DFT results

## Hg3(BO3)2 (space group R-3c)
r2SCAN+rVV10 and r2SCAN results
Fröhlich α (electrons): 2.76
Eb (electron polaron): 118 meV
polaron-renormalized electron effective mass: 2.3 m₀
Frohlich coupling strength for holes: 4.22
hole-polaron binding energy Eb: 186 meV
mean longitudinal optical phonon energy: 42 meV

## Ca2BiSbO6 (space group R-3)
DFT-r2SCAN results
Fröhlich α (electrons): 2.14
Eb (electron polaron): 134 meV
polaron-renormalized electron effective mass: 0.92 m₀
Frohlich coupling strength for holes: 4.34
hole-polaron binding energy Eb: 280 meV
mean longitudinal optical phonon energy: 61 meV

## SrBiGaO5 (space group C2/c)
DFT-r2SCAN results
Fröhlich α (electrons): 2.04
Eb (electron polaron): 85 meV
polaron-renormalized electron effective mass: 0.56 m₀
mean longitudinal optical phonon energy: 41 meV

## Ba2LaGaSe5 (space group P-1)
r2SCAN+rVV10 and r2SCAN results
Fröhlich α (electrons): 2.01
Eb (electron polaron): 44 meV
polaron-renormalized electron effective mass: 0.92 m₀
Frohlich coupling strength for holes: 2.40
hole-polaron binding energy Eb: 54 meV
m* (hole polaron): 1.5 m₀

## Ag3Cu3P2S8 (space group P1)
DFT-r2SCAN results
Fröhlich α (electrons): 0.324
Eb (electron polaron): 9.7 meV
polaron-renormalized electron effective mass: 0.26 m₀
Frohlich coupling strength for holes: 0.599
hole-polaron binding energy Eb: 18 meV
m* (hole polaron): 0.94 m₀

## BaEr2Si3O10 (space group P21/m)
DFT-r2SCAN results
Fröhlich α (electrons): 2.56
Eb (electron polaron): 147 meV
polaron-renormalized electron effective mass: 0.77 m₀
mean longitudinal optical phonon energy: 55 meV

## Sc2Ti2O7 (space group C2/m)
DFT-r2SCAN results
Fröhlich α (electrons): 4.66
mean longitudinal optical phonon energy: 88 meV

## ordered Sr0.5Ca0.5F2 (space group I4_1/amd)
DFT-r2SCAN results
Fröhlich α (electrons): 3.79
Eb (electron polaron): 211 meV
polaron-renormalized electron effective mass: 1.3 m₀
mean longitudinal optical phonon energy: 53 meV